{"formula": "Ba2Sr2La2Cu6O13", "sg": "Fmm2, no. 42", "xc": "HSE06", "computed band gap [eV]": 2.4}
{"formula": "K3Pu2ZrTe6", "sg": "C2/m, no. 12", "xc": "r2SCAN+rVV10", "computed band gap [eV]": 0.2}